First-principles data

monoclinic PrTaO4 (space group #14), absolute temperature 600 K by r²SCAN -> median free path (heat carriers) 3.4 nm, median speed (heat carriers) 2.4 km/s, median lifetime (heat carriers) 1.4 ps
Pb3O4(100) [Pbam] grown on BaTiO3(110) [P4mm] by r²SCAN+rVV10 -> work of separation 1.04 J/m², shortest distance across 2.01 Å, interface dipole 0.09 eV
orthorhombic Na2Co(PO4)F (space group #60) by r²SCAN+U -> Curie Weiss temperature 0.65 K
ZnP2S6 (space group C2/c) by r²SCAN+SOC -> valence spin splitting 0.00 meV, valence spin splitting coefficient α 0.00 eV Å, conduction spin splitting 0.00 meV, conduction spin splitting coefficient α 0.00 eV Å
cubic YZr3N4 (space group #221), tantalum at the zirconium position (TaZr), 1 out of 12 by PBEsol -> density of states within about 0.4 eV of the Fermi level 0.301 states/eV per atom
Mg3Sb2 (space group P-3m1), electrons by r²SCAN+SOC (remark: The undoped crystal's own electrons and holes change the coefficient by 10 μV/K or more up to 10¹⁸ per cm³ at 600 K and up to 10¹⁹ at 900 K, and the second set's often at heavier doping and lower temperature too. Those values hang on the gap, and on giving electrons and holes the same relaxation time. r2SCAN usually makes a gap too narrow. HSE06 gives these bands a gap of 0.48 eV) -> Seebeck coefficient at 600 K (doping 1e+18 per cm³) -488 μV/K, Seebeck coefficient at 600 K (doping 1e+19 per cm³) -397 μV/K, Seebeck coefficient at 600 K (doping 1e+20 per cm³) -210 μV/K, Seebeck coefficient at 600 K (doping 1e+21 per cm³) -74 μV/K
orthorhombic SrAu3In3 (space group #59), neutral gold-site vacancy (VAu) (7-fold site), 28-atom cell, chemical potentials of the pure elements by r²SCAN (remark: doubtful) -> formation energy 1.35 eV
monoclinic AgInTeSe (space group #9) by r²SCAN+rVV10 -> mean Bader basin volume (Ag) 24.7 Å³, mean Bader basin volume (In) 22.9 Å³, mean Bader basin volume (Te) 40.9 Å³, mean Bader basin volume (Se) 33.1 Å³